Simulation summary

HSE06 + SOC run on K3VO(CO3)(O2)2 in Cm, electrons (remark: The electrons are so heavy that they may hop rather than move in bands, which the calculation assumes) finished: thermoelectric power at 600 K and a carrier density of 1e+18 cm⁻³ = -777 μV/K, thermoelectric power at 600 K and a carrier density of 1e+19 cm⁻³ = -579 μV/K, thermoelectric power at 600 K and a carrier density of 1e+20 cm⁻³ = -380 μV/K, thermoelectric power at 600 K and a carrier density of 1e+21 cm⁻³ = -176 μV/K
r²SCAN + SOC run on indium monosulfide (InS) in P6̄m2, holes in the valence band finished: thermoelectric power at 600 K and a carrier density of 1e+18 cm⁻³ = 554 μV/K, thermoelectric power at 600 K and a carrier density of 1e+19 cm⁻³ = 357 μV/K, thermoelectric power at 600 K and a carrier density of 1e+20 cm⁻³ = 172 μV/K
HSE06 + SOC run on In₂Te₂S in I4₁md, electron transport finished: thermoelectric power at 600 K and a carrier density of 1e+18 cm⁻³ = -564 μV/K, thermoelectric power at 600 K and a carrier density of 1e+19 cm⁻³ = -375 μV/K, thermoelectric power at 600 K and a carrier density of 1e+20 cm⁻³ = -222 μV/K, thermoelectric power at 600 K and a carrier density of 1e+21 cm⁻³ = -89 μV/K
HSE06 + SOC run on zinc zirconate (ZnZrO₃) in R3̄c, electron transport finished: thermoelectric power at 600 K and a carrier density of 1e+18 cm⁻³ = -493 μV/K, thermoelectric power at 600 K and a carrier density of 1e+19 cm⁻³ = -298 μV/K, thermoelectric power at 600 K and a carrier density of 1e+20 cm⁻³ = -126 μV/K, thermoelectric power at 600 K and a carrier density of 1e+21 cm⁻³ = -72 μV/K
r²SCAN + SOC run on BiMg₂ScO₆ in R3, electron transport finished: thermoelectric power at 600 K and a carrier density of 1e+18 cm⁻³ = -526 μV/K, thermoelectric power at 600 K and a carrier density of 1e+19 cm⁻³ = -330 μV/K, thermoelectric power at 600 K and a carrier density of 1e+20 cm⁻³ = -154 μV/K, thermoelectric power at 600 K and a carrier density of 1e+21 cm⁻³ = -72 μV/K
HSE06 + SOC run on BiInSe₂ in C2/m, holes in the valence band finished: thermoelectric power at 600 K and a carrier density of 1e+18 cm⁻³ = 29 μV/K, thermoelectric power at 600 K and a carrier density of 1e+19 cm⁻³ = 31 μV/K, thermoelectric power at 600 K and a carrier density of 1e+20 cm⁻³ = 42 μV/K, thermoelectric power at 600 K and a carrier density of 1e+21 cm⁻³ = 13 μV/K
r²SCAN + SOC run on CdSiAsP in I212121, electrons finished: thermoelectric power at 600 K and a carrier density of 1e+18 cm⁻³ = -520 μV/K, thermoelectric power at 600 K and a carrier density of 1e+19 cm⁻³ = -328 μV/K, thermoelectric power at 600 K and a carrier density of 1e+20 cm⁻³ = -165 μV/K, thermoelectric power at 600 K and a carrier density of 1e+21 cm⁻³ = -77 μV/K
r²SCAN + SOC run on Ba₃CaTi₂O₈ in P3̄m1, holes in the valence band finished: thermoelectric power at 600 K and a carrier density of 1e+18 cm⁻³ = 841 μV/K, thermoelectric power at 600 K and a carrier density of 1e+19 cm⁻³ = 642 μV/K, thermoelectric power at 600 K and a carrier density of 1e+20 cm⁻³ = 444 μV/K, thermoelectric power at 600 K and a carrier density of 1e+21 cm⁻³ = 245 μV/K